First-principles data

compound, symmetry, case, method, workfunction [eV]
Ni2AuCu(110) surface, P4mm, 5.7 Å thin film, WC, 4.86
IrSn, P-62m, (10-11) surface, r2SCAN, 4.64
MgPd2As, Pnma, "(001) surface, 5.6 Å film", PBEsol, 4.49
Tm3N2(10-12) surface, P-3m1, -, r2SCAN+D4, 2.56